{"formula": "Cs₃S₄U", "sg": "Cmmm", "xc": "r2SCAN+rVV10", "energy above hull [meV/atom]": 53, "cohesive energy [eV/atom]": 4.13, "density [g/cm³]": 4.58, "formation energy with spin-orbit coupling [eV/atom]": -1.564}
{"formula": "Y2SiO4Se", "sg": "Pbcm", "xc": "r2SCAN meta-GGA", "energy above hull [meV/atom]": 0.0, "cohesive energy [eV/atom]": 6.65, "density [g/cm³]": 5.14, "expt.": "density 5.187 g/cm³ (orthorhombic, calculated from X-ray cell)"}